With r²SCAN, we obtain for SbSn5 in P6/mmm a Drude plasma frequency of 8.96 eV, a root mean square (RMS) electron velocity on the Fermi surface of 13.6 ×10⁵ m/s, a ρλ of 8.58 ×10⁻¹⁶ Ω m², a min. plasma freq. of 8.19 eV, a maximum plasma energy ħω_p of 9.33 eV and a best-axis ρλ of 8.15 ×10⁻¹⁶ Ω m².
With r²SCAN, we obtain for AuCu8Ni2 in C2/m a Drude plasma frequency of 5.81 eV, a root mean square (RMS) electron velocity on the Fermi surface of 5.95 ×10⁵ m/s, a ρλ of 9.23 ×10⁻¹⁶ Ω m², a min. plasma freq. of 5.70 eV, a maximum plasma energy ħω_p of 5.97 eV and a best-axis ρλ of 9.20 ×10⁻¹⁶ Ω m².
Calculations on Ti3Mn4Si4 in Immm with r²SCAN yield a Drude plasma frequency of 1.68 eV, a root mean square (RMS) electron velocity on the Fermi surface of 1.98 ×10⁵ m/s, a ρλ of 38.0 ×10⁻¹⁶ Ω m², a min. plasma freq. of 1.49 eV, a maximum plasma energy ħω_p of 1.83 eV and a best-axis ρλ of 33.1 ×10⁻¹⁶ Ω m².
With r²SCAN+rVV10, we obtain for Ge2Se3 in R-3m a Drude plasma frequency of 3.78 eV, a root mean square (RMS) electron velocity on the Fermi surface of 5.26 ×10⁵ m/s, a ρλ of 20.0 ×10⁻¹⁶ Ω m², a min. plasma freq. of 2.79 eV, a maximum plasma energy ħω_p of 4.19 eV and a best-axis ρλ of 17.4 ×10⁻¹⁶ Ω m².
With r²SCAN, we obtain for AlAu3La2 in Fmmm a Drude plasma frequency of 3.75 eV, a root mean square (RMS) electron velocity on the Fermi surface of 4.03 ×10⁵ m/s, a ρλ of 15.8 ×10⁻¹⁶ Ω m², a min. plasma freq. of 3.68 eV, a maximum plasma energy ħω_p of 3.78 eV and a best-axis ρλ of 14.4 ×10⁻¹⁶ Ω m².
With r²SCAN, we obtain for FeRh2Ru in P4/mmm a Drude plasma frequency of 5.02 eV, a root mean square (RMS) electron velocity on the Fermi surface of 4.27 ×10⁵ m/s, a ρλ of 9.19 ×10⁻¹⁶ Ω m², a min. plasma freq. of 2.58 eV, a maximum plasma energy ħω_p of 5.86 eV and a best-axis ρλ of 6.99 ×10⁻¹⁶ Ω m².
With r²SCAN, we obtain for Au2CaGa2 in I4/mmm a Drude plasma frequency of 6.35 eV, a root mean square (RMS) electron velocity on the Fermi surface of 8.74 ×10⁵ m/s, a ρλ of 11.1 ×10⁻¹⁶ Ω m², a min. plasma freq. of 6.32 eV, a maximum plasma energy ħω_p of 6.42 eV and a best-axis ρλ of 10.8 ×10⁻¹⁶ Ω m².
With r²SCAN, we obtain for Ge2NiPdSr in I-4m2 a Drude plasma frequency of 5.09 eV, a root mean square (RMS) electron velocity on the Fermi surface of 5.64 ×10⁵ m/s, a ρλ of 11.1 ×10⁻¹⁶ Ω m², a min. plasma freq. of 4.96 eV, a maximum plasma energy ħω_p of 5.15 eV and a best-axis ρλ of 10.2 ×10⁻¹⁶ Ω m².
Calculations on Ir5Sc in Cmmm with r²SCAN yield a Drude plasma frequency of 4.95 eV, a root mean square (RMS) electron velocity on the Fermi surface of 4.12 ×10⁵ m/s, a ρλ of 8.94 ×10⁻¹⁶ Ω m², a min. plasma freq. of 3.92 eV, a maximum plasma energy ħω_p of 5.67 eV and a best-axis ρλ of 7.08 ×10⁻¹⁶ Ω m².
With r²SCAN+rVV10, we obtain for Ca6PtSb2 in P-62m a Drude plasma frequency of 1.51 eV, a root mean square (RMS) electron velocity on the Fermi surface of 2.37 ×10⁵ m/s, a ρλ of 61.6 ×10⁻¹⁶ Ω m², a min. plasma freq. of 0.91 eV, a maximum plasma energy ħω_p of 2.27 eV and a best-axis ρλ of 32.1 ×10⁻¹⁶ Ω m².
Calculations on MnNi15Zn4 in P4/mmm with r²SCAN yield a Drude plasma frequency of 4.24 eV, a root mean square (RMS) electron velocity on the Fermi surface of 3.47 ×10⁵ m/s, a ρλ of 11.5 ×10⁻¹⁶ Ω m², a min. plasma freq. of 3.61 eV, a maximum plasma energy ħω_p of 4.52 eV and a best-axis ρλ of 9.89 ×10⁻¹⁶ Ω m².
Calculations on La2PPt6 in C2/m with r²SCAN yield a Drude plasma frequency of 3.30 eV, a root mean square (RMS) electron velocity on the Fermi surface of 4.95 ×10⁵ m/s, a ρλ of 23.8 ×10⁻¹⁶ Ω m², a min. plasma freq. of 2.82 eV, a maximum plasma energy ħω_p of 3.83 eV and a best-axis ρλ of 17.7 ×10⁻¹⁶ Ω m².
With r²SCAN, we obtain for Hf2N3Ti2 in C2/m a Drude plasma frequency of 3.72 eV, a root mean square (RMS) electron velocity on the Fermi surface of 3.85 ×10⁵ m/s, a ρλ of 14.8 ×10⁻¹⁶ Ω m², a min. plasma freq. of 3.24 eV, a maximum plasma energy ħω_p of 4.17 eV and a best-axis ρλ of 11.4 ×10⁻¹⁶ Ω m².
With r²SCAN, we obtain for CaGa2Zn2 in I4/mmm a Drude plasma frequency of 6.38 eV, a root mean square (RMS) electron velocity on the Fermi surface of 9.89 ×10⁵ m/s, a ρλ of 12.3 ×10⁻¹⁶ Ω m², a min. plasma freq. of 6.00 eV, a maximum plasma energy ħω_p of 7.09 eV and a best-axis ρλ of 10.3 ×10⁻¹⁶ Ω m².
Calculations on B6Co12Er in R-3m with r²SCAN yield a Drude plasma frequency of 2.77 eV, a root mean square (RMS) electron velocity on the Fermi surface of 2.18 ×10⁵ m/s, a ρλ of 16.8 ×10⁻¹⁶ Ω m², a min. plasma freq. of 2.45 eV, a maximum plasma energy ħω_p of 2.92 eV and a best-axis ρλ of 16.6 ×10⁻¹⁶ Ω m².
Calculations on As3Ti3V2 in P63/mcm with r²SCAN yield a Drude plasma frequency of 2.54 eV, a root mean square (RMS) electron velocity on the Fermi surface of 2.41 ×10⁵ m/s, a ρλ of 20.4 ×10⁻¹⁶ Ω m², a min. plasma freq. of 2.15 eV, a maximum plasma energy ħω_p of 3.17 eV and a best-axis ρλ of 13.5 ×10⁻¹⁶ Ω m².